Calculated properties

Compound & Space group & System & Method & Result \\
\hline
NiCuZn$_2$ & P4/mmm, No. 123 & (102) face & the study of adsorption in HSE06+D4 (starting from r2SCAN's structures) & energy change on oxygen adsorption using the HSE06 hybrid functional with Grimme's D4 dispersion 0.47 eV; energy change on nitrogen adsorption using the HSE06 hybrid functional with Grimme's D4 dispersion 0.80 eV; difference in adsorption energies ΔE$_{ads}$(N) − ΔE$_{ads}$(O) from D4-corrected HSE06 0.33 eV \\
CdAl$_4$Sb$_4$S & R3m, No. 160 & (11$\bar{2}$0) face & the study of adsorption in HSE06+D4 (starting from r2SCAN+rVV10's structures) & energy change on oxygen adsorption using the HSE06 hybrid functional with Grimme's D4 dispersion -0.06 eV; energy change on sulfur adsorption using the HSE06 hybrid functional with Grimme's D4 dispersion -0.55 eV; difference in adsorption energies ΔE$_{ads}$(O) − ΔE$_{ads}$(S) from D4-corrected HSE06 0.483 eV \\